{"compound": "RhTi", "space_group": "P4/mmm, #123", "method": "r²SCAN", "average net Bader charge per Ti atom [e]": 1.42, "average net Bader charge per Rh atom [e]": -1.42}
{"compound": "Hf₄CuN₃", "space_group": "R-3m, #166", "method": "r²SCAN", "average net Bader charge per Cu atom [e]": -1.27, "average net Bader charge per Hf atom [e]": 1.82, "average net Bader charge per N atom [e]": -2.00}
{"compound": "TiLaSbO₆", "space_group": "P312, #149", "method": "r²SCAN", "average net Bader charge per La atom [e]": 2.32, "average net Bader charge per Ti atom [e]": 2.36, "average net Bader charge per Sb atom [e]": 3.07, "average net Bader charge per O atom [e]": -1.29}
{"compound": "TaScP₂", "space_group": "R3m, #160", "method": "r²SCAN", "average net Bader charge per Sc atom [e]": 1.64, "average net Bader charge per Ta atom [e]": 1.45, "average net Bader charge per P atom [e]": -1.55}
{"compound": "PuLa₂S₅", "space_group": "Pnma, #62", "method": "r²SCAN", "average net Bader charge per La atom [e]": 1.93, "average net Bader charge per Pu atom [e]": 1.98, "average net Bader charge per S atom [e]": -1.17}
{"compound": "NbCu₃O₄", "space_group": "I-42m, #121", "method": "r²SCAN", "average net Bader charge per Cu atom [e]": 0.77, "average net Bader charge per Nb atom [e]": 2.53, "average net Bader charge per O atom [e]": -1.21}
{"compound": "AlInZn₂Y₂", "space_group": "Cm, #8", "method": "r²SCAN", "average net Bader charge per Y atom [e]": 1.55, "average net Bader charge per Zn atom [e]": -1.06, "average net Bader charge per In atom [e]": -0.95, "average net Bader charge per Al atom [e]": -0.03}
{"compound": "Cu₃ScLa₂Ge₄", "space_group": "P-4m2, #115", "method": "r²SCAN", "average net Bader charge per La atom [e]": 1.54, "average net Bader charge per Sc atom [e]": 1.49, "average net Bader charge per Cu atom [e]": -0.32, "average net Bader charge per Ge atom [e]": -0.90}
{"compound": "NH₁₁F₈", "space_group": "P2₁/c, #14", "method": "r2SCAN+rVV10", "average net Bader charge per N atom [e]": -1.14, "average net Bader charge per H atom [e]": 0.67, "average net Bader charge per F atom [e]": -0.77}
{"compound": "Al₃Pt₁₂Nb", "space_group": "P4/mmm, #123", "method": "r²SCAN", "average net Bader charge per Nb atom [e]": 1.75, "average net Bader charge per Pt atom [e]": -0.68, "average net Bader charge per Al atom [e]": 2.13}
{"compound": "Al₅Cu₃Sr", "space_group": "Cmcm, #63", "method": "r²SCAN", "average net Bader charge per Sr atom [e]": 1.39, "average net Bader charge per Cu atom [e]": -2.21, "average net Bader charge per Al atom [e]": 1.05}
{"compound": "Ni2In-type CoMnSi", "space_group": "P6₃/mmc, #194", "method": "r²SCAN", "average net Bader charge per Mn atom [e]": 0.65, "average net Bader charge per Co atom [e]": -0.66, "average net Bader charge per Si atom [e]": 0.01}
{"compound": "MgAg2", "space_group": "Cmcm", "method": "r²SCAN", "average net Bader charge per Mg atom [e]": 1.55, "average net Bader charge per Ag atom [e]": -0.78}
{"compound": "V₂CuCaBa₂F₁₄", "space_group": "C2/c, #15", "method": "r2SCAN+U", "average net Bader charge per Ba atom [e]": 1.77, "average net Bader charge per Ca atom [e]": 1.70, "average net Bader charge per Cu atom [e]": 1.39, "average net Bader charge per V atom [e]": 2.11, "average net Bader charge per F atom [e]": -0.78}
{"compound": "AgLaSrS₃", "space_group": "Pnma, #62", "method": "r2SCAN+rVV10", "average net Bader charge per Ag atom [e]": 0.21, "average net Bader charge per Sr atom [e]": 1.56, "average net Bader charge per La atom [e]": 1.89, "average net Bader charge per S atom [e]": -1.22}
{"compound": "Mo₄TaTi", "space_group": "Cmmm, #65", "method": "r²SCAN", "average net Bader charge per Ti atom [e]": 1.22, "average net Bader charge per Ta atom [e]": 0.37, "average net Bader charge per Mo atom [e]": -0.40}
{"compound": "AlZn₃Ca₃", "space_group": "C2/m, #12", "method": "r²SCAN", "average net Bader charge per Ca atom [e]": 1.32, "average net Bader charge per Zn atom [e]": -1.36, "average net Bader charge per Al atom [e]": 0.12}
{"compound": "BaTeSe₂", "space_group": "P2/m, #10", "method": "r2SCAN+rVV10", "average net Bader charge per Ba atom [e]": 1.40, "average net Bader charge per Te atom [e]": 0.36, "average net Bader charge per Se atom [e]": -0.88}
{"compound": "Bi3Se4", "space_group": "R-3m", "method": "r2SCAN+rVV10", "average net Bader charge per Bi atom [e]": 0.99, "average net Bader charge per Se atom [e]": -0.74}
{"compound": "Ru₄FeZr₅", "space_group": "P4/mmm, #123", "method": "r²SCAN", "average net Bader charge per Zr atom [e]": 1.49, "average net Bader charge per Fe atom [e]": -1.21, "average net Bader charge per Ru atom [e]": -1.56}
{"compound": "TiSc₃Tl₃Se₈", "space_group": "R-3m, #166", "method": "r2SCAN+rVV10", "average net Bader charge per Tl atom [e]": 0.60, "average net Bader charge per Sc atom [e]": 1.79, "average net Bader charge per Ti atom [e]": 1.78, "average net Bader charge per Se atom [e]": -1.12}
{"compound": "YCN₂F", "space_group": "Cmcm, #63", "method": "r²SCAN", "average net Bader charge per Y atom [e]": 2.29, "average net Bader charge per C atom [e]": 1.82, "average net Bader charge per N atom [e]": -1.65, "average net Bader charge per F atom [e]": -0.82}
{"compound": "Ca3Rh2H", "space_group": "C2/c", "method": "r²SCAN", "average net Bader charge per Ca atom [e]": 1.26, "average net Bader charge per Rh atom [e]": -1.67, "average net Bader charge per H atom [e]": -0.45}
{"compound": "Os₂TmSi₂", "space_group": "I4/mmm, #139", "method": "r²SCAN", "average net Bader charge per Tm atom [e]": 1.75, "average net Bader charge per Os atom [e]": -1.60, "average net Bader charge per Si atom [e]": 0.72}
{"compound": "CuTlCs₂Br₄", "space_group": "Cmcm, #63", "method": "r2SCAN+rVV10", "average net Bader charge per Cs atom [e]": 0.84, "average net Bader charge per Tl atom [e]": 0.65, "average net Bader charge per Cu atom [e]": 0.51, "average net Bader charge per Br atom [e]": -0.71}
{"compound": "SnIr₂La₂", "space_group": "C2/c, #15", "method": "r²SCAN", "average net Bader charge per La atom [e]": 1.45, "average net Bader charge per Ir atom [e]": -1.36, "average net Bader charge per Sn atom [e]": -0.18}
{"compound": "Sr2Rh3IrGa4", "space_group": "P-4m2", "method": "r²SCAN", "average net Bader charge per Sr atom [e]": 1.40, "average net Bader charge per Rh atom [e]": -0.96, "average net Bader charge per Ir atom [e]": -1.12, "average net Bader charge per Ga atom [e]": 0.30}
{"compound": "Pd₄MgSc₂La", "space_group": "R-3m, #166", "method": "r²SCAN", "average net Bader charge per La atom [e]": 1.50, "average net Bader charge per Sc atom [e]": 1.56, "average net Bader charge per Mg atom [e]": 1.57, "average net Bader charge per Pd atom [e]": -1.55}
{"compound": "AuNbTi₂", "space_group": "P4/mmm, #123", "method": "r²SCAN", "average net Bader charge per Ti atom [e]": 1.12, "average net Bader charge per Nb atom [e]": -0.31, "average net Bader charge per Au atom [e]": -1.92}
{"compound": "Co₃Ta₂MgSb₃", "space_group": "Cc, #9", "method": "r²SCAN", "average net Bader charge per Mg atom [e]": 1.61, "average net Bader charge per Ta atom [e]": 1.25, "average net Bader charge per Co atom [e]": -0.91, "average net Bader charge per Sb atom [e]": -0.46}
{"compound": "Al₄Ga₄Zn", "space_group": "I4/mmm, #139", "method": "r²SCAN", "average net Bader charge per Zn atom [e]": -0.11, "average net Bader charge per Ga atom [e]": -0.42, "average net Bader charge per Al atom [e]": 0.44}
{"compound": "Y3ScSb2", "space_group": "Immm", "method": "r2SCAN+rVV10", "average net Bader charge per Y atom [e]": 1.28, "average net Bader charge per Sc atom [e]": 0.66, "average net Bader charge per Sb atom [e]": -2.24}